Calculated properties

Compound & Space group & Case & Theory & Molecular H$_{2}$ adsorption energy (DFT, r2SCAN) [eV] \\
\hline
YCu4Si2 & P42/mnm & (211) surface & r2SCAN meta-GGA & -0.22 \\
D88 Zr$_{5}$Si$_{3}$(0001) surface & - & - & r2SCAN meta-GGA & -0.31 \\